DFT results

Crystal	Symmetry	Case	Theory	Remark	Result
KSi2P3	C2/c	C on P's site, site 8f at 0.15 0.32 0.82	r²SCAN with HSE06 band edges	further charges may be stable	unpaired electrons (charge 0) 1; unpaired electrons (charge -1) 0.00
F3OSb	P-1	antisite O on the F sublattice, site 2i at 0.23 0.56 0.52	r²SCAN+rVV10 with HSE06 band edges	further charges may be stable	unpaired electrons (charge +1) 0.00; unpaired electrons (charge 0) 1; unpaired electrons (charge -1) 0.00
Cd4Te3S	Pmm2	S on Cd's site, site 1a at 0 0 0	r²SCAN+rVV10 with HSE06 band edges	further charges may be stable	unpaired electrons (charge +1) 1; unpaired electrons (charge 0) 0.00; unpaired electrons (charge -2) 0.00
InS3Sb	Pnma	vanadium on the In site	r²SCAN+rVV10 with HSE06 band edges	-	unpaired electrons (charge +2) 0.00; unpaired electrons (charge +1) 1; unpaired electrons (charge 0) 2; unpaired electrons (charge -1) 3
Ti3W(PO4)6	R3	C on O's site, site 9b at 0.18 0.72 0.83	r²SCAN with HSE06 band edges	further charges may be stable	unpaired electrons (charge +4) 0.00; unpaired electrons (charge +3) 1; unpaired electrons (charge +2) 0.00; unpaired electrons (charge +1) 1; unpaired electrons (charge 0) 2; unpaired electrons (charge -1) 1
AlCuS2	P-4m2	antisite Cu on the Al sublattice	r²SCAN with HSE06 band edges	-	unpaired electrons (charge -1) 1; unpaired electrons (charge -2) 0.00
β-AgO3V	Cm	Cl on the O site, site 2a at 0.43 0 0.85	r²SCAN with HSE06 band edges	further charges may be stable	unpaired electrons (charge +1) 0.00; unpaired electrons (charge 0) 1
orthorhombic AgCl2Cs	-	Ag monovacancy	r²SCAN+rVV10 with HSE06 band edges	further charges may be stable	unpaired electrons (charge 0) 1; unpaired electrons (charge -1) 0.00
F4SrZn	I41/a	Y on the Sr site	r²SCAN with HSE06 band edges	-	unpaired electrons (charge +1) 0.00; unpaired electrons (charge 0) 1; unpaired electrons (charge -1) 0.00
PdS6Ta2	C2/m	native Ta interstitial	r²SCAN+rVV10 with HSE06 band edges	further charges may be stable	unpaired electrons (charge +4) 1; unpaired electrons (charge +2) 1
2H-S2W	-	interstitial Si atom	r²SCAN+rVV10 with HSE06 band edges	-	unpaired electrons (charge +2) 0.00; unpaired electrons (charge +1) 1; unpaired electrons (charge 0) 0.00; unpaired electrons (charge -2) 0.00
alpha-CN2Sr	Pnma	interstitial Li atom	r²SCAN with HSE06 band edges	-	unpaired electrons (charge +1) 0.00; unpaired electrons (charge 0) 1
scheelite-type O4VY	-	native vanadium interstitial	r²SCAN with HSE06 band edges	-	unpaired electrons (charge +5) 0.00; unpaired electrons (charge +4) 1; unpaired electrons (charge +3) 2; unpaired electrons (charge +2) 1; unpaired electrons (charge +1) 2; unpaired electrons (charge 0) 3
PtP2S6	C2	Cl on S's site, site 4c at 0.24 -0.0 0.76	r²SCAN+rVV10 with HSE06 band edges	-	unpaired electrons (charge +1) 0.00; unpaired electrons (charge 0) 1; unpaired electrons (charge -1) 0.00
GeNa4O4	P-1	Yb on the Na site, site 2i at 0.26 0.24 0.01	r²SCAN with HSE06 band edges	further charges may be stable	unpaired electrons (charge +2) 1; unpaired electrons (charge +1) 0.00
Sr2ZrO4	Pbam	Sr vacancy	r²SCAN with HSE06 band edges	-	unpaired electrons (charge +4) 0.00; unpaired electrons (charge +2) 0.00; unpaired electrons (charge +1) 1; unpaired electrons (charge 0) 0.00; unpaired electrons (charge -1) 1; unpaired electrons (charge -2) 0.00